{"compound": "monoclinic Fe-Co-Ni-Au compound Fe2Co2Ni5Au3", "space_group": "Cm", "method": "r2SCAN", "remark": "another spin order may be lower", "net magnetic moment [μB per formula unit]": 13.91}